1. amorphous Mg–Ni–Al (60 at.% Mg, 21 at.% Ni and 19 at.% Al): r²SCAN (remark: a learned potential made the glass) density 2.937 g/cm3, average coordination number 12.02, mean nearest-neighbour bond distance 2.917 angstrom, ΔE_form -0.110 eV/atom